Task: estimate the GGA-PBEsol result for Al$_2$GeSnSr$_3$ (Imm2).
Answer: unit-cell volume 408.6 Å³, number of formula units Z 2 and volume per atom 29.18 Å³

Q: What does GGA-PBEsol give for Au$_5$Cu$_8$Pd (Cmmm) (remark: doubtful: it relaxed to a cell whose proportions differ from the given one's by over 8%)?
A: The unit cell volume is 381.6 Å³, the number of atoms in the cell is 28 and the volume per atom is 13.63 Å³.

Q: What does HISS give for Al$_2$NbW$_{12}$ (I4/m)?
A: The unit cell volume (30 atoms) is 470.4 Å³ and the volume per atom is 15.68 Å³.

Q: What does DFT-LDA give for Ti2AlBi (Pmma) (remark: doubtful)?
A: The cell volume V is 144.3 Å³ and the number of atoms in the cell is 8.